Al1 Fe6 Sn1 (space group #187) by DFT (r2SCAN) -> unit cell volume (Z = 1) 105.4 Å³
In2Ga2AlSb5 (space group C2) by DFT (r2SCAN) -> unit cell volume 629.0 Å³, number of formula units Z 2
B2 Ni1 Pr1 (space group #38) by DFT (PBEsol) -> unit cell volume 109.8 Å³, number of formula units Z 2
Fe1 In31 O48 (space group #148) by DFT (r2SCAN) -> unit cell volume (hexagonal axes, 240 atoms) 3125 Å³
dinickel nitride (space group #136) by DFT (r2SCAN) -> unit cell volume 57.59 Å³, number of atoms in the cell 6
InAl3As4 (space group Amm2) by DFT (PBEsol) -> unit cell volume (16 atoms) 386.2 Å³
Ga1 In1 P1 Sb1 (space group #6) by PET-OMAD-S (machine-learned potential) -> unit cell volume (8 atoms) 213.9 Å³, volume per atom 26.74 Å³
Li1 O12 Ta1 Te3 (space group #1) by DFT (r2SCAN) -> unit cell volume 196.0 Å³, number of atoms in the cell 17
Co5Al4Si (space group P4/mmm) by DFT (r2SCAN) -> unit cell volume 111.0 Å³, number of atoms in the cell 10
La1 Se6 Y4 (space group #63) by r²SCAN+rVV10 -> unit cell volume 1118 Å³, number of formula units Z 4, volume per atom 25.42 Å³
Cs2 In2 Mg4 P3 (space group #139) by r²SCAN+rVV10 -> unit cell volume (22 atoms) 650.3 Å³
K1 Na1 O2 Zn1 (space group #15) by hybrid DFT (HSE06) -> unit cell volume 302.7 Å³, number of atoms in the cell 20
In1 Pd2 Y1 (space group #225) by PET-OMAD-S (machine-learned potential) -> unit cell volume (Z = 4) 299.1 Å³
O4 Pb1 Ta1 (space group #194) by r²SCAN+rVV10 -> unit cell volume (Z = 2) 147.5 Å³
Ge5Si3C6 (space group Cm) by PET-MAD-S 1.6 (machine-learned potential) -> unit cell volume 355.9 Å³, number of formula units Z 2
orthorhombic nickel germanide (space group #62) by DFT (PBE) -> unit cell volume 109.9 Å³, number of formula units Z 4, volume per atom 13.74 Å³
B4 Cd1 Hf3 (space group #187) by DFT (r2SCAN) -> unit cell volume (8 atoms) 103.0 Å³
Sc3AlAsS3 (space group Immm) by DFT-LDA -> unit cell volume 276.4 Å³, number of formula units Z 2
Hf2TaMo3 (space group P4mm) by PET-OMat-S (machine-learned potential) -> unit cell volume 107.6 Å³, number of formula units Z 1
LuSi (space group Cmcm) by DFT (r2SCAN) -> unit cell volume (8 atoms) 159.5 Å³
magnesium sulfate (space group #82) by DFT (PBEsol) -> unit cell volume 208.0 Å³, number of atoms in the cell 12
Mg16 O24 Pd1 Sr7 (space group #42) by PBE0 -> unit cell volume (Z = 4) 2367 Å³
Cu1 Li2 Sb1 (space group #216) by rev-vdW-DF2 -> unit cell volume 257.5 Å³, number of atoms in the cell 16, volume per atom 16.09 Å³
lanthanum monogermanide (space group #63) by MS-PBEl -> unit cell volume (8 atoms) 215.4 Å³